Simulation summary

According to r2SCAN, Sc2S3 (R-3c) (+0.8% biaxial strain in the (11-20) plane) has a static permittivity of 21.2.

According to TM, Re₃S₅Se (P3m1) has a density of states within about 0.2 eV of the Fermi level of 0.947 states/eV per atom.

At the r2SCAN level, the Y-Ag-Al compound YAg₈Al₄ (I4/mmm) shows a nearest neighbours (Ag–Al) of 2.68 Å, a nearest neighbours (Al–Al) of 2.68 Å and a nearest neighbours (Y–Ag) of 3.17 Å.

According to r2SCAN, Sc5Zr2 (C2/c) has a log moment slope with log volume of 2.20 and a hydrostatic bulk modulus of 65.5 GPa.

According to HSE06, double perovskite IrLa₂NaO₆(010) (top layer O, then O and La, from the bulk band edges) has a surface electron affinity of 3.80 eV.

According to r2SCAN, SrRuSn2 (P21/m) has a states at the Fermi level of 0.49 per eV per atom.

According to GLLB-SC, CdB2O4 (I4/m) (-2.4% uniaxial strain along [001]) has a mean electron mass of 0.67 m_e.

At the r2SCAN level, the Ag-Au-Zn compound Ag₂Au₂Zn₇ (Imm2) shows a resistivity times mean free path along worst axis of 16.0 ×10⁻¹⁶ Ω m².

At the r2SCAN level, the Ca-Zn compound Ca₃Zn (Pm3̄m) shows a volume of 32.4 Å³/atom.

At the r²SCAN+rVV10 level, C₁₀H₈N₂O₂S (P1̄) shows an energy above hull of 334 meV/atom, a cohesive energy of 5.02 eV/atom and a density of 1.59 g/cm³.

According to r2SCAN, the W-Ir compound WIr (P4/mmm) has a plasma frequency of 7.34 eV, a rms Fermi velocity of 8.83 ×10⁵ m/s, a resistivity times mean free path of 8.32 ×10⁻¹⁶ Ω m², a lowest plasma frequency of 6.74 eV, a highest plasma frequency of 7.62 eV and a resistivity times mean free path along best axis of 7.61 ×10⁻¹⁶ Ω m².

According to r2SCAN, Cu₄Au₅Ge (copper gold germanide) (P4/mmm) has a plasma frequency of 6.91 eV, a rms Fermi velocity of 9.89 ×10⁵ m/s, a resistivity times mean free path of 10.7 ×10⁻¹⁶ Ω m², a lowest plasma frequency of 6.85 eV, a highest plasma frequency of 7.05 eV and a resistivity times mean free path along best axis of 10.2 ×10⁻¹⁶ Ω m².

At the r2SCAN level, ZnGa₂O₄ (zinc gallium oxide) (Imma) shows an electron mass (along a) of 0.25 m_e, an electron mass (along c) of 0.26 m_e and an electron mass (along b) of 0.27 m_e.

According to r²SCAN+rVV10, Cs₂Pd₂NpS₄ (cesium palladium neptunium sulfide) (C2/m) has a sizes of spin moments (with spin-orbit coupling, Np) of 2.83 μB and a net spin moment (with spin-orbit coupling) of 2.73 μB per formula unit.

At the r2SCAN level, ScIr₄B (scandium iridium boride) (P6/mmm) shows a plasma frequency of 3.55 eV, a rms Fermi velocity of 3.27 ×10⁵ m/s, a resistivity times mean free path of 14.1 ×10⁻¹⁶ Ω m², a lowest plasma frequency of 3.20 eV, a highest plasma frequency of 4.16 eV and a resistivity times mean free path along best axis of 10.2 ×10⁻¹⁶ Ω m².

According to HSE06 with spin–orbit coupling, holes in wurtzite BeSe (P6₃mc) has a Seebeck coefficient at 300 K (doping 1e+18 per cm³) of 422 μV/K, a Seebeck coefficient at 300 K (doping 1e+19 per cm³) of 235 μV/K, a Seebeck coefficient at 300 K (doping 1e+20 per cm³) of 107 μV/K and a Seebeck coefficient at 300 K (doping 1e+21 per cm³) of 32 μV/K.

According to r2SCAN, the Zr-Pd-Al-Bi compound Zr₂Pd₂AlBi (I4̄2d) has a largest longitudinal e of 0.16 C/m², a largest longitudinal d of 1.3 pC/N, a largest shear d of 2.7 pC/N, a size of hydrostatic d of 0.0 pC/N, a largest longitudinal g of 6.0 mV m/N and a largest thickness coupling k2 of 0.1 %.

At the EAM (force field) level, Ag2CuNi (Cmm2) (2 + 2 superlattice) shows a shear modulus (Hill average) of 30.80 GPa, a Young's modulus (Hill average) of 84.75 GPa, a Poisson's ratio (Hill average) of 0.376, a longitudinal speed of sound in a polycrystal of 4.025 km/s, a transverse speed of sound in a polycrystal of 1.796 km/s and an elastic Debye temperature of 246.3 K.

According to r2SCAN, Bi₂ZnO₅ (bismuth zinc oxide) (Pbca) has a mean electron mass of 0.43 m_e.

According to r²SCAN+rVV10, EuN₂H₆Cl₂ (C2/m) has an electron mass (at 14° from c) of 0.45 m_e, an electron mass (at 14° from the normal to the bc plane) of 0.46 m_e and an electron mass (along b) of 0.47 m_e.

At the r²SCAN with HSE06 band edges level, an oxygen self-interstitial (Oᵢ) in cristobalite-type BAsO₄ shows a transition level below conduction band (+3/+2) of 6.38 eV, a transition level above valence band (+2/+1) of 0.92 eV, a transition level below conduction band (+2/+1) of 5.94 eV, a transition level above valence band (+1/0) of 2.11 eV and a transition level below conduction band (+1/0) of 4.75 eV.

At the PBEsol+DMFT at 600 K with a fixed double counting, paramagnetic level, Ti₃CBi (Cmcm) shows a paramagnet's gap by DMFT of 0.0 eV, a mass enhancement by DMFT of 1.20, an electronic heat capacity coefficient γ by DMFT, per formula unit of 9.0 mJ/(mol K²), a largest instantaneous local moment along one axis by DMFT of 1.63 μB and a paramagnet's largest lasting local moment along one axis by DMFT of 0.14 μB.

At the r2SCAN level, the Hf-Pd-Sn compound Hf₆PdSn₂ (P6̄2m) shows a plasma frequency of 4.08 eV, a rms Fermi velocity of 4.71 ×10⁵ m/s, a resistivity times mean free path of 14.1 ×10⁻¹⁶ Ω m², a lowest plasma frequency of 1.96 eV, a highest plasma frequency of 6.51 eV and a resistivity times mean free path along best axis of 5.72 ×10⁻¹⁶ Ω m².

According to r²SCAN+rVV10 with HSE06 band edges, a vacancy on the oxygen sublattice (V_O) in TiSnO₃ (titanium tin oxide) (I4/m) (8h site at (0.05, 0.76, 0), under the most favorable growth conditions for the defect) (remark: further charges may be stable; By its imaginary polar vibration the perfect crystal would distort at 0 K, and these numbers are for the undistorted form) has a formation energy with Fermi level at valence band top (charge +2) of -1.26 eV, a formation energy with Fermi level at valence band top (charge +1) of 0.34 eV and a formation energy with Fermi level at valence band top (charge 0) of 2.15 eV.